Computed values

BaSiO3 (P212121)
functional: DFT (PBEsol)
unit cell volume: 316.6 Å³
number of atoms in the cell: 20

La5Rh3 (No. 62)
functional: r2SCAN meta-GGA
unit cell volume: 892.5 Å³
number of atoms in the cell: 32

C15 Rh2Sm
functional: vdW-DF2
unit cell volume (24 atoms): 478.3 Å³
volume per atom: 19.93 Å³

Hf2N3Ti (No. 164)
functional: DFT (PBE)
unit cell volume (6 atoms): 66.18 Å³
volume per atom: 11.03 Å³

rock-salt InSe (Fm-3m)
functional: rev-vdW-DF2
unit cell volume (8 atoms): 202.2 Å³

La2NiO6Ti (No. 148)
functional: HSE06 hybrid DFT
remark: not the ground state
unit cell volume (hexagonal axes): 359.9 Å³
number of formula units Z: 3
volume per atom: 12.00 Å³

rock-salt ClCs
functional: DFT (PBEsol)
unit cell volume (Z = 4): 327.3 Å³

AgNO3 (No. 18)
functional: DFT (PBEsol)
unit cell volume (Z = 2): 128.9 Å³
volume per atom: 12.89 Å³

BaCo2As2 (I4/mmm)
functional: DFT (PBEsol)
unit cell volume (Z = 2): 187.9 Å³
volume per atom: 18.79 Å³

Cu2NiO5Zn (No. 65)
functional: r²SCAN+U
unit cell volume: 230.6 Å³
number of atoms in the cell: 18
volume per atom: 12.81 Å³

IPZn2 (No. 156)
functional: DFT (PBE)
unit cell volume: 111.6 Å³
number of formula units Z: 1
volume per atom: 27.89 Å³

Ag5V4 (No. 139)
functional: DFT (PBEsol)
unit cell volume: 276.3 Å³
number of formula units Z: 2

GaNiTa (No. 107)
functional: DFT (PBEsol)
unit cell volume: 82.73 Å³
number of atoms in the cell: 6

HfP2Zn (No. 160)
functional: PET-MAD-S 1.6 (machine-learned potential)
unit cell volume (hexagonal axes, 12 atoms): 270.5 Å³

Ag3CaIn (No. 107)
functional: r2SCAN meta-GGA
unit cell volume (Z = 2): 226.4 Å³
volume per atom: 22.64 Å³

BaGa3InMg (No. 156)
functional: SOGGA11
unit cell volume (Z = 1): 161.6 Å³
volume per atom: 26.93 Å³

layered perovskite Ca3O7Ti2
functional: DFT (PBEsol)
unit cell volume (48 atoms): 564.5 Å³

MnO4TiV (No. 91)
functional: r²SCAN+U
unit cell volume (28 atoms): 316.4 Å³
volume per atom: 11.30 Å³

AsBr6Li2Tl (No. 148)
functional: r²SCAN+rVV10
unit cell volume (hexagonal axes, Z = 3): 898.2 Å³

Pt4Tm3 (No. 148)
functional: r2SCAN meta-GGA
unit cell volume (hexagonal axes, Z = 6): 820.7 Å³
volume per atom: 19.54 Å³

CuMoTiV (No. 216)
functional: DFT (PBEsol)
unit cell volume: 221.7 Å³
number of atoms in the cell: 16

As6B3Ga2Sc (No. 156)
functional: PET-OMAD-S (machine-learned potential)
unit cell volume: 218.6 Å³
number of formula units Z: 1

C4MoTa3 (No. 221)
functional: HSE06 hybrid DFT
unit cell volume: 86.35 Å³
number of atoms in the cell: 8

antiperovskite Cr3NSn
functional: DFT (PBEsol)
unit cell volume: 58.43 Å³
number of atoms in the cell: 5